First-principles data

crystal  space group  system  theory  result
Ta2BP(11-20) surface  No. 194  6.6 Å thick film  DFT (PBEsol)  surface energy 3.4 J/m2
LiIrO2  No. 164  -  DFT (r2SCAN)  electron effective mass 0.77 m_e
AuAlTe2  No. 72  -  r2SCAN+rVV10  mean Bader charge (Au) -0.19 e; mean Bader charge (Al) 1.97 e; mean Bader charge (Te) -0.89 e
LiYAuAl  No. 216  -  MACE-MPA-0 (machine-learned potential)  longitudinal speed of sound in a polycrystal 4.318 km/s; transverse speed of sound in a polycrystal 2.144 km/s; elastic Debye temperature 268.7 K
Ru5RhGa6  No. 71  -  DFT (r2SCAN)  resistivity times mean free path along worst axis 9.35 ×10⁻¹⁶ Ω m²; spin polarisation of current -1 %
Na2FeH2F8  No. 12  -  r2SCAN+U  magnetic moment 0.3 μB/atom
UVB4  No. 55  -  DFT (r2SCAN)  states at Fermi level with spin-orbit coupling 0.51 per eV per atom
stannite Cu2CdSiTe4  -  -  HSE06+D3  volume 27 Å³/atom
Sr4ZnRe2O12  No. 166  electron transport  r2SCAN + SOC  highest power factor over relaxation time (300 K) 22 ×10¹⁰ W/(m K² s); highest power factor over relaxation time (600 K) 27 ×10¹⁰ W/(m K² s); highest power factor over relaxation time (900 K) 26 ×10¹⁰ W/(m K² s)
InS  I4/mmm  -  DFT (r2SCAN)  electronic permittivity 11.28; lowest optical vibration -32 cm⁻¹; highest vibration at Γ, with the longitudinal shift 302 cm⁻¹; largest principal refractive index 3.54; mean Born charge of In 3.52 e
pyroxene-type BiGaO3  -  -  DFT (PBEsol)  lowest optical phonon at the zone centre (negative if imaginary) 17.07 cm⁻¹; mean electronic relative permittivity 5.325; long-wavelength refractive index (mean over directions) 2.308
Sc3SbO7  No. 63  -  r2SCAN shifted to the HSE06 gap  refractive index at long wavelengths 2.00; electronic permittivity 4.01; refractive index at 589 nm 2.04; birefringence at long wavelengths 0.015; birefringence at 589 nm 0.016; Abbe number 39